First-principles data

orthorhombic Fe3Mn13 (space group Amm2, orthorhombic) (-2.4% biaxial strain in the (100) plane) was studied in PBEsol (remark: doubtful), where its mean atomic volume equals 10.3 Å3/atom. monoclinic Os2TlLiO8 (space group C2/m, monoclinic) was studied in r²SCAN, where its mean atomic volume equals 16.4 Å3/atom.